- TcNi2B2 (C2/m), (111) surface, no spin: r2SCAN meta-GGA E_surf 2.6 J m⁻²
- HfGe2N4 (P4122), (110) surface: r2SCAN meta-GGA E_surf 1.4 J m⁻²
- (100) lithiated spinel LiTiO2 surface: r2SCAN meta-GGA E_surf 0.9 J m⁻²
- AgGe2Br5 (C2/m), (110) surface: r²SCAN+rVV10 E_surf 0.2 J m⁻²
- (10-10) trigonal ZnGaON surface (P3m1, #156): r2SCAN meta-GGA (remark: may be polar) E_surf 1.8 J m⁻²
- (10-11) trigonal Zr30BeIn4CBi18 surface (P31m, #157): r2SCAN meta-GGA E_surf 1.2 J m⁻²
- (110) tetragonal Hf2ZrC3 surface (I4/mmm, #139), film thickness 9.3 Å: HSE06 hybrid DFT (remark: doubtful: it includes the strain energy of another functional's geometry) E_surf 1.8 J m⁻²
- Al2Se3 (Cc), (010) surface: r2SCAN meta-GGA E_surf 0.4 J m⁻²
- (0001) rhombohedral SmAu3Al7 surface (R-3c, #167), terminated by a half-occupied layer of Sm, with 3 Al beneath: r2SCAN meta-GGA E_surf 1.6 J m⁻²
- Ni6Ge2Si (P-62m), (10-10) surface, 5.6 Å film: DFT-LDA (remark: doubtful: it includes the strain energy of another functional's geometry) E_surf 2.2 J m⁻²
- (112) orthorhombic CTe2 surface (Cmce, #64): r²SCAN+rVV10 E_surf 0.2 J m⁻²
- (110) tetragonal ordered PbSe0.5Te0.5 surface (I41/amd, #141), film thickness 8.9 Å: PET-MAD-S 1.6 (machine-learned potential) E_surf 0.2 J m⁻²
- (100) orthorhombic ZrPd2Cu surface (Pmmn, #59), film thickness 4.6 Å: GGA-PBEsol E_surf 1.7 J m⁻²
- (010) orthorhombic BaMo2F8 surface (Immm, #71), film thickness 8.3 Å: HSE06 hybrid DFT (remark: not the ground state) E_surf 0.1 J m⁻²
- (010) triclinic Ni13Pt2 surface (P-1, #2): r2SCAN meta-GGA E_surf 2.1 J m⁻²
- Rb3AsO4 (Pnma), (011) surface, ending in Rb over RbO: r2SCAN meta-GGA E_surf 0.3 J m⁻²
- (100) monoclinic MoRuGe4 surface (P21/m, #11), film thickness 12.6 Å: PET-MAD-S 1.6 (machine-learned potential) E_surf 1.3 J m⁻²
- Ho4RhIn (F-43m), (311) surface: r2SCAN meta-GGA E_surf 1.3 J m⁻²
- (11-23) rhombohedral Co4PtGa5 surface (R-3m, #166): r2SCAN meta-GGA E_surf 1.6 J m⁻²
- (0001) rhombohedral InP3 surface (R-3m, #166), In-terminated, with 3 P beneath: r2SCAN meta-GGA E_surf 0.4 J m⁻²
- (110) tetragonal NbMo2O6 surface (P42/mnm, #136): r2SCAN meta-GGA E_surf 1.1 J m⁻²
- Ba3W2O9 (R-3c), (10-14) surface: r2SCAN meta-GGA E_surf 0.6 J m⁻²
- (011) monoclinic NiAu2F8 surface (P21/c, #14), F-terminated, with F, Au, F and F beneath: r²SCAN+U E_surf 0.3 J m⁻²
- (310) orthorhombic RuRe2O6 surface (Pbcn, #60): r2SCAN meta-GGA E_surf 1.6 J m⁻²